DFT (r2SCAN) predicts that Li7TaO6 (lithium tantalum oxide) (R3) (remark: doubtful) has an electron effective mass of 2.67 electron masses.
DFT (r2SCAN) gives NaCaIrH6 (sodium calcium iridium hydride) (F-43m) an electrons per atom (filled shells, Ir 5d) of 8.2, a band centre from the valence band top (filled shells, Ir 5d) of -1.02 eV, an electrons per atom (filled shells, H 1s) of 1.3 and a band centre from the valence band top (filled shells, H 1s) of -2.12 eV.